Calculated properties

Cs14Zr7AsF39 (space group P3, trigonal) was studied in DFT-r2SCAN, where its magnetic moment equals 0.00 μB/formula unit.

Within DFT-r2SCAN, Nb4SnSiC2 (space group P-6m2, hexagonal) is found to have a total spin moment per formula unit of 0.00 μB.

Within DFT (LDA), FeIr2NbO8 (space group Imm2) (remark: another spin order may be lower) is found to have a total magnetic moment per formula unit of 0.69 μB.

SrNb4C4 (space group I4/m, tetragonal) was studied in DFT-r2SCAN, where its magnetic moment per formula unit equals 0.00 μB.

Ga3F8 (space group C2/m, monoclinic) was studied in DFT-r2SCAN, where its magnetic moment equals 0.00 μB/formula unit.

Fe3CoPdNi (space group Amm2, orthorhombic) was studied in AM05 (remark: another spin order may be lower), where its net magnetic moment equals 10.37 μB per formula unit.

Within DFT-r2SCAN, LiInHfO4 (space group Imma) is found to have a total magnetic moment of 0.00 μB/formula unit.

Within DFT-r2SCAN, Cs2NiO2 (space group I4/mmm, tetragonal) is found to have a net moment per formula unit of 0.00 μB.

Within DFT-r2SCAN, AuCdSn (space group P-3m1, trigonal) is found to have a magnetic moment of 0.00 μB/formula unit.

Within DFT-PBEsol, Cr2Se3 (space group R-3, rhombohedral) is found to have a net moment per formula unit of 0.01 μB.

L12 VCo3 was studied in DFT-r2SCAN, where its net moment equals 1.8 μB/formula unit.

Mo5Sb2P4 (space group P-6m2, hexagonal) was studied in DFT-r2SCAN, where its magnetic moment equals 0.00 μB/formula unit.